r2SCAN meta-GGA predicts that Y4Ir (space group I4/m) has a net magnetic moment μ of 0.00 μB per atom.

r2SCAN+rVV10 predicts that tetratin triphosphide (Sn$_{4}$P$_{3}$) (space group R$\bar{3}$m, rhombohedral) has a net magnetic moment μ of 0.00 μB per atom.

OFR2 predicts that Ni$_{3}$Zn (space group I4/mmm, tetragonal) has a net magnetic moment μ of 0.32 μB per atom.

RPBE predicts that vanadium(III) chloride (VCl$_{3}$) (space group R$\bar{3}$, rhombohedral) (remark: it relaxed far from the starting structure) has a net magnetic moment μ of 0.50 μB per atom.

PBEsol+U+SOC gives CeGd$_{2}$In$_{3}$ (space group P4/mmm, tetragonal) a net magnetic moment μ of 2.62 μB per atom.

r2SCAN+rVV10 gives (O$_{2}$)Al$_{2}$F$_{8}$ (space group Immm, orthorhombic) a net magnetic moment μ of 0.00 μB per atom.

r2SCAN+rVV10 gives K2MnTe2 (space group Ibam) a net magnetic moment μ of 0.00 μB per atom.

r2SCAN meta-GGA predicts that HfTiSn (space group P6$_{3}$/mmc, hexagonal) has a net magnetic moment μ of 0.00 μB per atom.

r2SCAN meta-GGA gives La$_{5}$Rh$_{2}$Bi (space group I4/mcm, tetragonal) a net magnetic moment μ of 0.08 μB per atom.

PBEsol+SOC predicts that ZrVAs$_{2}$ (space group P6$_{3}$mc, hexagonal) (remark: not the ground state) has a net magnetic moment μ of 0.37 μB per atom.

WC gives B2 NiMn (space group Pm-3m) (+4.5% uniaxial strain along [111], other dimensions held) a net magnetic moment μ of 2.21 μB per atom.

r2SCAN meta-GGA predicts that MnNi$_{5}$ (space group C2/m, monoclinic) has a net magnetic moment μ of 1.18 μB per atom.

r2SCAN+U predicts that Mn5W(PO4)6 (space group P1) has a net magnetic moment μ of 0.08 μB per atom.

r2SCAN meta-GGA gives NiIr$_{2}$ (space group Cmcm, orthorhombic) a net magnetic moment μ of 0.00 μB per atom.

r2SCAN+rVV10 gives Cs$_{2}$Br$_{3}$Cl$_{6}$ (space group C2/c, monoclinic) a net magnetic moment μ of 0.09 μB per atom.

r2SCAN meta-GGA gives Na$_{2}$Sr$_{2}$N (space group P$\bar{3}$m1, trigonal) a net magnetic moment μ of 0.00 μB per atom.

HSE06 hybrid DFT gives MoTiSe$_{4}$ (space group C2/m, monoclinic) (lattice fixed to that of HfTiSe$_{4}$) a net magnetic moment μ of 0.33 μB per atom.

r2SCAN+rVV10 gives YSe2F (space group P21/m) a net magnetic moment μ of 0.00 μB per atom.

r2SCAN+rVV10 gives C$_{6}$H$_{5}$O$_{4}$N$_{3}$ (space group P$\bar{1}$, triclinic) a net magnetic moment μ of 0.00 μB per atom.

r2SCAN meta-GGA gives Ag$_{4}$MnSe$_{4}$ (space group I$\bar{4}$2m, tetragonal) a net magnetic moment μ of 0.34 μB per atom.

r2SCAN meta-GGA predicts that Y$_{2}$AgSi$_{2}$ (space group C2/m, monoclinic) has a net magnetic moment μ of 0.00 μB per atom.

r2SCAN+U+rVV10 gives K$_{2}$MnI$_{2}$Br$_{2}$ (space group C2/m, monoclinic) a net magnetic moment μ of 0.00 μB per atom.

r2SCAN+rVV10 gives Ba3MnAs3 (space group Cmce) a net magnetic moment μ of 0.57 μB per atom.

r2SCAN meta-GGA predicts that ZrTi$_{5}$ (space group C2/c, monoclinic) has a net magnetic moment μ of 0.07 μB per atom.

HSE06 hybrid DFT gives CuV4AlTe8 (space group P-42m) a net magnetic moment μ of 0.57 μB per atom.

GGA-PBEsol predicts that Co2Ni2Cu3 (space group R-3m) has a net magnetic moment μ of 0.62 μB per atom.

r2SCAN meta-GGA predicts that NbV2Pt (space group P42/mmc) has a net magnetic moment μ of 0.00 μB per atom.

mBEEF gives RaIrPtO$_{6}$ (space group P312, trigonal) a net magnetic moment μ of 0.32 μB per atom.

r2SCAN meta-GGA predicts that tetragonal Sr₂LaGaS₅ (space group I4/mcm, no. 140) has a net magnetic moment μ of 0.00 μB per atom.

r2SCAN+rVV10 gives Yb(OH)$_{2}$Cl (space group Pnma, orthorhombic) a net magnetic moment μ of 0.00 μB per atom.

r2SCAN meta-GGA gives Hf5Ti2B2 (space group I4/mmm) a net magnetic moment μ of 0.00 μB per atom.

r2SCAN+rVV10 gives TaNbTe$_{6}$ (space group Amm2, orthorhombic) a net magnetic moment μ of 0.00 μB per atom.